Computed values

1. lithium iron chromium sulfide LiFeCr4S8 (F-43m, #216): r²SCAN volume of the unit cell (Z = 4) 996.8 Å³
2. Cs2InBr4Cl (I4mm, #107): PET-OMat-S+D3(BJ) (machine-learned potential) volume of the unit cell (Z = 2) 640.8 Å³
3. silver titanium tungsten oxide Ag2TiWO6 (R3, #146): r²SCAN volume of the unit cell (hexagonal axes) 387.4 Å³, number of formula units Z 3
4. zirconium tantalum carbide ZrTa4C5 (R-3m, #166): PET-MAD-S 1.6 (machine-learned potential) volume of the unit cell (hexagonal axes) 344.1 Å³, number of atoms in the cell 30
5. KAsF6 (R-3, #148): r²SCAN volume of the unit cell (hexagonal axes) 331.4 Å³, number of formula units Z 3, volume per atom 13.81 Å³
6. InGa2NAs2 (P3m1): GGA-PBEsol volume of the unit cell 244.6 Å³, number of atoms in the cell 12
7. protactinium ruthenium phosphide Pa2Ru6P (Fm-3m, #225): r²SCAN volume of the unit cell 582.1 Å³, number of formula units Z 4
8. AgCrZrS4 (P2/m): SevenNet-l3i5 (machine-learned potential) volume of the unit cell (Z = 1) 146.1 Å³, volume per atom 20.87 Å³
9. SrW2O7 (P4/mmm): r²SCAN volume of the unit cell (10 atoms) 144.0 Å³
10. CrBO4 (I-4, #82): MS1 volume of the unit cell (12 atoms) 153.3 Å³
11. ordered CuIn0.5Ga0.5Te2 (I-42m, #121): GGA-PBEsol volume of the unit cell 450.2 Å³, number of atoms in the cell 16
12. WTiPt2 intermetallic (Cmmm, #65): EAM (force field) volume of the unit cell 130.9 Å³, number of atoms in the cell 8
13. LiLa2ReO6 (P21/c): r²SCAN volume of the unit cell 250.0 Å³, number of formula units Z 2
14. lanthanum tin sulfide La2SnS5 (Pbam, #55): r2SCAN+rVV10 volume of the unit cell 359.5 Å³, number of formula units Z 2, volume per atom 22.47 Å³
15. Zr3VFe8 (R3m): r²SCAN volume of the unit cell (hexagonal axes) 518.0 Å³, number of formula units Z 3
16. BaMg2Bi2 (R-3m): HSE06+D3 volume of the unit cell (hexagonal axes) 492.8 Å³, number of atoms in the cell 15
17. Ta4InTe4Se4 (F-43m, #216): PET-OMat-S (machine-learned potential) volume of the unit cell 1398 Å³, number of formula units Z 4
18. rocksalt NaI: r2SCAN+rVV10, at 300 K with vibrations volume of the unit cell (Z = 4) 271.2 Å³
19. hafnium zirconium nitride HfZr3N (Pm-3m, #221): rSCAN volume of the unit cell 93.81 Å³, number of atoms in the cell 5
20. PbFCl-type BiOBr: r2SCAN+rVV10 volume of the unit cell (6 atoms) 125.3 Å³
21. ordered Rb0.5Na0.5BCl4 (R-3m, #166): r2SCAN+rVV10 volume of the unit cell (hexagonal axes, 36 atoms) 849.2 Å³
22. aluminum platinum silicide AlPt2Si2 (C2/m, #12): r²SCAN volume of the unit cell (10 atoms) 160.9 Å³
23. ordered Mg0.5Cd0.5Te (P-4m2, #115): r2SCAN+D3(BJ) volume of the unit cell 134.9 Å³, number of atoms in the cell 4, volume per atom 33.73 Å³
24. Ta6PtAl (Pm-3): PET-OMAD-S (machine-learned potential) volume of the unit cell 135.3 Å³, number of formula units Z 1
25. zincblende Si0.5Ge0.5: PET-OMAD-S (machine-learned potential) volume of the unit cell 169.6 Å³, number of atoms in the cell 8
26. Bi2Sb2SeTe5 (C2/m): r2SCAN+D3(BJ) volume of the unit cell (20 atoms) 660.9 Å³
27. silver hafnium vanadium oxide Ag2HfVO5 (R-3, #148): r2SCAN+U volume of the unit cell (hexagonal axes, Z = 24) 3558 Å³, volume per atom 16.47 Å³
28. TiMoNiAl5 intermetallic (P2, #3): PET-OMat-S (machine-learned potential) volume of the unit cell 118.2 Å³, number of formula units Z 1
29. CoTcO4Br (P-1, #2): r2SCAN+U+rVV10 volume of the unit cell (14 atoms) 228.6 Å³
30. thortveitite-type Mn2P2O7: GGA-PBE volume of the unit cell 259.8 Å³, number of formula units Z 2
31. Ca2RhNiGe2 (P-4m2): AM05 volume of the unit cell (6 atoms) 115.7 Å³
32. V3Te4 (C2/m): r2SCAN+rVV10 volume of the unit cell (14 atoms) 334.0 Å³